Computed values

Ta₅Sb (Cmmm) was studied in r²SCAN, where its Fermi-level DOS projected onto Ta 5d orbitals (per eV per Ta atom) equals 0.71, its Fermi-level DOS projected onto Sb 5s orbitals (per eV per Sb atom) equals 0.026 and its Fermi-level DOS projected onto Sb 5p orbitals (per eV per Sb atom) equals 0.052.
Hole-type charge carriers in titanium disulfide (R3̄m) was studied in HSE06 with spin–orbit coupling, where its thermoelectric power at 900 K and a carrier density of 1e+18 cm⁻³ equals 187 μV K⁻¹, its thermoelectric power at 900 K and a carrier density of 1e+19 cm⁻³ equals 346 μV K⁻¹, its thermoelectric power at 900 K and a carrier density of 1e+20 cm⁻³ equals 226 μV K⁻¹ and its thermoelectric power at 900 K and a carrier density of 1e+21 cm⁻³ equals 80 μV K⁻¹.